* Hf4N in #221: DFT-PBEsol conventional cell volume (5 atoms) 88.22 Å³
* ordered GeHf0.5Zr0.5O3 in #6: DFT (r2SCAN) conventional cell volume 141.4 Å³, number of atoms in the cell 10
* ordered PbZr0.5Ti0.5O3 in #107: SevenNet-l3i5 (machine-learned potential) conventional cell volume (20 atoms) 283.9 Å³, volume per atom 14.20 Å³
* Rb2LiPS4 in #70: DFT (r2SCAN) conventional cell volume 1787 Å³, number of atoms in the cell 64
* Cs2KLiCl4 in #99: DFT-PBEsol conventional cell volume 275.4 Å³, number of formula units Z 1, volume per atom 34.43 Å³
* SnOS in I4/m: r2SCAN+rVV10 conventional cell volume 418.6 Å³, number of formula units Z 8
* KNb(AsO4)2 in #15: r2SCAN+rVV10 conventional cell volume 741.1 Å³, number of atoms in the cell 48
* W2SeTe3 in #6: r2SCAN+D3(BJ) conventional cell volume 299.0 Å³, number of formula units Z 2
* BaCd4La in #216: hybrid DFT (HSE06) conventional cell volume (24 atoms) 682.6 Å³
* monoclinic RbH2PO4 in #14: DFT (r2SCAN) conventional cell volume (32 atoms) 426.0 Å³
* TaB4 in P63/mmc: SCAN conventional cell volume 86.38 Å³, number of formula units Z 2
* ordered Ga0.75Al0.25As0.5Sb0.5 in #156: SevenNet-0+D3(BJ) (machine-learned potential) conventional cell volume (8 atoms) 204.2 Å³